{"compound": "ScGa3Al2", "space_group": "P-3m1", "method": "DFT (r2SCAN)", "density [g/cm^3]": 5.10, "formation energy ΔEcp relative to the most competing phases [meV atom⁻¹]": 24, "energy of cohesion [eV atom⁻¹]": 3.61, "density of states at the Fermi level [per eV per atom]": 0.39}